{"compound": "Ti6C4P", "space_group": "Cmcm", "method": "r²SCAN", "mean Ti Bader volume [Å³]": 9.0, "mean C Bader volume [Å³]": 13.1, "mean P Bader volume [Å³]": 21.3}
{"compound": "CrTeSe", "space_group": "P21/m", "method": "r2SCAN+rVV10", "mean Cr Bader volume [Å³]": 11.0, "mean Te Bader volume [Å³]": 31.4, "mean Se Bader volume [Å³]": 27.3}
{"compound": "C24H30N6O6S4", "space_group": "P-1", "method": "r2SCAN+rVV10", "mean C Bader volume [Å³]": 10.6, "mean H Bader volume [Å³]": 5.0, "mean O Bader volume [Å³]": 16.8, "mean N Bader volume [Å³]": 16.6, "mean S Bader volume [Å³]": 15.4}
{"compound": "Hf4VBi2", "space_group": "I4/mcm", "method": "r²SCAN", "mean Hf Bader volume [Å³]": 18.3, "mean V Bader volume [Å³]": 18.0, "mean Bi Bader volume [Å³]": 37.7}
{"compound": "MgHf5N6", "space_group": "C2/m", "method": "r²SCAN", "mean Mg Bader volume [Å³]": 4.6, "mean Hf Bader volume [Å³]": 11.0, "mean N Bader volume [Å³]": 12.8}
{"compound": "beta-AgVO3", "space_group": "Cm", "method": "r²SCAN", "mean Ag Bader volume [Å³]": 17.9, "mean V Bader volume [Å³]": 6.7, "mean O Bader volume [Å³]": 12.6}
{"compound": "Y2HfPt3Si4", "space_group": "P-4m2", "method": "r²SCAN", "mean Y Bader volume [Å³]": 15.3, "mean Hf Bader volume [Å³]": 14.3, "mean Pt Bader volume [Å³]": 25.6, "mean Si Bader volume [Å³]": 14.7}
{"compound": "orthorhombic BaF2", "space_group": "Pnma", "method": "r²SCAN", "mean Ba Bader volume [Å³]": 23.1, "mean F Bader volume [Å³]": 15.3}
{"compound": "K3Na2AgF9", "space_group": "C2/m", "method": "r²SCAN", "mean K Bader volume [Å³]": 19.9, "mean Na Bader volume [Å³]": 7.4, "mean Ag Bader volume [Å³]": 11.2, "mean F Bader volume [Å³]": 16.1}
{"compound": "Ho2Co12P7", "space_group": "P-6", "method": "r²SCAN", "mean Ho Bader volume [Å³]": 13.5, "mean Co Bader volume [Å³]": 10.3, "mean P Bader volume [Å³]": 13.7}
{"compound": "La4SiO2", "space_group": "Cmcm", "method": "r²SCAN", "mean La Bader volume [Å³]": 24.6, "mean Si Bader volume [Å³]": 32.4, "mean O Bader volume [Å³]": 14.1}
{"compound": "Fe3Br8", "space_group": "C2/m", "method": "r2SCAN+U+rVV10", "mean Fe Bader volume [Å³]": 12.1, "mean Br Bader volume [Å³]": 36.2}
{"compound": "La2RuIn8", "space_group": "P4/mmm", "method": "r²SCAN", "mean La Bader volume [Å³]": 23.4, "mean Ru Bader volume [Å³]": 22.1, "mean In Bader volume [Å³]": 26.1}
{"compound": "Rh2GaAl", "space_group": "Pmma", "method": "r²SCAN", "mean Rh Bader volume [Å³]": 18.8, "mean Ga Bader volume [Å³]": 10.8, "mean Al Bader volume [Å³]": 5.0}
{"compound": "Li2U3O7(PO4)2", "space_group": "I41/amd", "method": "r²SCAN", "mean Li Bader volume [Å³]": 3.4, "mean U Bader volume [Å³]": 15.0, "mean P Bader volume [Å³]": 2.8, "mean O Bader volume [Å³]": 17.2}
{"compound": "Ta6NbMo5", "space_group": "Cmmm", "method": "r²SCAN", "mean Ta Bader volume [Å³]": 16.0, "mean Nb Bader volume [Å³]": 16.1, "mean Mo Bader volume [Å³]": 18.0}